Computed values

## PbSe (space group Cmcm, #63), 2D slab, 3-layer stack
rev-vdW-DF2 results
cleavage energy Ecl: 0.5 J m⁻²

## InGaSe2 (space group R3m), sheet, 2 layers
PBE+D3(BJ) results
cleavage energy Ecl: 0.3 J m⁻²

## MgPb3O4 (space group I4mm), sheet, 2 layers
rev-vdW-DF2 results
cleavage energy Ecl: 0.2 J m⁻²

## MnSnH3 (space group Cmcm, #63), 2D slab, 1L
PBE+D3(BJ) results
cleavage energy Ecl: 0.6 J m⁻²

## GeP (space group C2/m, #12), 2D slab, 1L
PBE+D3(BJ) results
cleavage energy Ecl: 0.5 J m⁻²

## VSe2 (space group P-3m1), sheet, 4 layers
PBE+D3(BJ) results
cleavage energy Ecl: 0.6 J m⁻²

## tetragonal BiOCl, 2D slab, 3-layer stack
SevenNet-0+D3(BJ) (machine-learned potential) results
cleavage energy Ecl: 0.4 J m⁻²

## Hf2ZrSe3Te3 (space group Cm), sheet, 2 layers
PBE+D3(BJ) results
cleavage energy Ecl: 0.5 J m⁻²

## SnGeBi4Te8 (space group C2/m, #12), 2D slab, 1L
r2SCAN+rVV10 results
cleavage energy Ecl: 0.3 J m⁻²

## HfNI (space group R-3m, #166), 2D slab, 1L
PET-OMat-S+D3(BJ) (machine-learned potential) results
cleavage energy Ecl: 0.4 J m⁻²

## MoTe4Br (space group P-1, #2), 2D slab, 1L
PBE+D3(BJ) results
cleavage energy Ecl: 0.4 J m⁻²

## CdGeSe3 (space group R3m, #160), 2D slab, 1L
rVV10 results
cleavage energy Ecl: 0.6 J m⁻²